## Ag2ZnIn2S5 [Cm]
r2SCAN results
average frequency weighted by the Ag partial VDOS: 69 cm-1
average frequency weighted by the Zn partial VDOS: 138 cm-1
average frequency weighted by the In partial VDOS: 123 cm-1
average frequency weighted by the S partial VDOS: 252 cm-1

## Co4Be3B [P4/mmm, No. 123]
r2SCAN results
EFG Vzz (B): -0.26 ×10²¹ V/m²
EFG asymmetry parameter η at the B site: 0.00
absolute value of the nuclear quadrupole coupling constant of boron: 0.259 MHz
highest ν_NQR(B): 0.129 MHz